DFT results

formula & space group & case & method & remark & result \\
\hline
CrAlPtO$_6$ & P4$_2$nm, No. 102 & T = 300 K & r2SCAN meta-GGA & metallic, and in good metals electrons carry most of the heat; the lattice part leaves out scattering by electrons, so may be too high & grain-interior phonon thermal conductivity parallel to a at 100 nm grain size 13 W/m-K; b-axis lattice thermal conductivity of a single 100 nm grain 13 W/m-K; c-axis κ$_{ph}$ within one 100 nm crystallite 15 W/m-K \\
Re$_3$Ti$_5$Sr$_8$O$_{24}$ & P-1, No. 2 & - & r²SCAN+U, by a search for non-collinear orders & - & net magnetic moment (non-collinear calculation) 0.82 μB per formula unit \\
Cs$_2$GeCl$_6$ & Fm-3m, No. 225 & - & r²SCAN+rVV10 & - & shear elastic modulus 8 GPa; elastic modulus (E) 21 GPa \\
SnAu$_3$Sb$_2$ & I4/mmm, No. 139 & - & r2SCAN meta-GGA & - & ε$_2$ at 3 eV excluding the intraband (Drude) term 7.1; ε$_2$ at 5 eV excluding the intraband (Drude) term 3.4 \\
RbHoS$_2$ (10-14) with a VN (100) overlayer, coincidence cell 2 & - & - & r²SCAN+rVV10 & this method failed a lab check: work of separation & ideal work of separation 0.988 J m-2 \\
CaK$_2$P$_4$O$_{12}$ & I-4, No. 82 & - & HSE06 hybrid DFT & - & calculated direct gap E$_g$^dir 7.83 eV; calculated E$_g$^SOC 7.71 eV \\
Sr2Ca & Cmcm & - & r2SCAN meta-GGA & - & net spin moment 0.00 Bohr magnetons per atom \\
brannerite-type V$_2$MgO$_6$ & C2/m, No. 12 & inner-shell 2p electrons of V atoms, reference: vanadium, in space group 229 & r2SCAN meta-GGA & - & core-level binding energy referenced to the VBM 514.53 eV; ΔBE 2.43 eV; initial-state term of the binding energy shift ΔE$_B$ 0.62 eV; BE shift due to core-hole screening 1.81 eV \\
Tl$_2$RbGd$_3$S$_6$ & C2/m, No. 12 & - & PET-OMat-S (machine-learned potential) & - & cell volume per atom 27.5 A^3/atom \\
GaCo$_2$La$_5$ & I4/mcm, No. 140 & - & r2SCAN meta-GGA & - & d$_{NN}$(La–Co) 2.99 angstrom; d$_{NN}$(La–Ga) 3.34 angstrom \\
Sr$_5$SeS$_4$ & C2/m, No. 12 & substitutional chromium impurity at the strontium site, crystallographic site 4i, (x, y, z) = (0.2, 0, 0.8) & r²SCAN+rVV10 with HSE06 band edges & - & E$_{ZPL}$ (electron capture, initial charge +1) 1.72 eV; mean phonon energy E$_{ph}$ for capture of an electron by the +1 charge state 23 meV \\
BAM (AlMgB$_{14}$) & - & T = 600 K & r2SCAN meta-GGA & metallic, and in good metals electrons carry most of the heat; the lattice part leaves out scattering by electrons, so may be too high & κ$_L$ along a 7.2 W/m-K; lattice thermal conductivity κ$_l$ in the b direction 4.7 W/m-K; κ$_{lat}$ (c axis) 6.6 W/m-K \\
AlScLa$_2$O$_6$ & P2$_1$/c, No. 14 & T = 300 K & r2SCAN meta-GGA & - & cutoff frequency for 50% of the phonon heat transport in 100 nm grains 87 1/cm; cutoff frequency for 90% of the phonon heat transport in 100 nm grains 407 1/cm \\
Er-124 (Cu$_4$ErBa$_2$O$_8$) & - & (010) surface plane, Ba-terminated, with O beneath & r2SCAN meta-GGA & - & WF 2.16 eV \\
Ru (0001) with a TiW (111) [bcc (111)] overlayer & - & - & r²SCAN+rVV10 & - & ideal work of separation 5.23 J m-2; shortest interatomic distance across the interface 2.49 angstrom; ΔΦ (film relative to the substrate) -0.66 eV \\
CoSiF$_6$ & R-3, No. 148 & T = 600 K & r²SCAN+U & - & grain-interior phonon thermal conductivity parallel to a at 100 nm grain size 2.3 W/m-K; b-axis lattice thermal conductivity of a single 100 nm grain 2.3 W/m-K; c-axis κ$_{ph}$ within one 100 nm crystallite 3.0 W/m-K \\
TaCr$_2$LaBa$_2$O$_8$ & P4/mmm, No. 123 & - & r2SCAN meta-GGA & - & antiferromagnetic-to-paramagnetic transition temperature 386 K; mean-field critical temperature 1050 K; asymptotic Curie temperature -1100 K; magnon bandwidth W 153 meV; max. magnon speed 46 km s⁻¹ \\
NaK2AgO2 & I4/mmm & - & r²SCAN+D3(BJ) & - & enthalpy of formation -1.07 eV/atom \\
SnNi & P6$_3$/mmc, No. 194 & +1.5% axial strain along [0001] at fixed cross-section & HSEsol & - & calculated VBM–CBM gap 0.00 eV \\
ZnPd$_2$Ba & Pmmn, No. 59 & - & r2SCAN meta-GGA & - & product of resistivity and electron mean free path along the least favourable axis 59.0 ×10⁻¹⁶ Ω m² \\
NiSiB$_2$O$_6$ & R-3, No. 148 & - & HSE06 hybrid DFT & - & calculated VBM–CBM gap 5.78 eV \\
Al$_8$Ir$_2$Rh & Immm, No. 71 & - & r2SCAN meta-GGA & - & ε$_2$ at 0.5 eV excluding the intraband (Drude) term 42; ε$_2$ at 0.75 eV excluding the intraband (Drude) term 35; ε$_2$ at 1 eV excluding the intraband (Drude) term 29; ε$_2$ at 1.25 eV excluding the intraband (Drude) term 25; ε$_2$ at 1.5 eV excluding the intraband (Drude) term 21; ε$_2$ at 2 eV excluding the intraband (Drude) term 15 \\
RbNaTiO3 & C2/c & - & r2SCAN meta-GGA & - & average phonon frequency of the Rb atoms 87 1/cm; average phonon frequency of the Na atoms 220 1/cm; average phonon frequency of the Ti atoms 354 1/cm; average phonon frequency of the O atoms 404 1/cm \\
SrAs & Immm, No. 71 & neutral vacant arsenic site, 32 atoms per supercell & HSE06 hybrid DFT & doubtful & cell spin magnetic moment 0.500 μB; maximum local spin moment 0.058 μB \\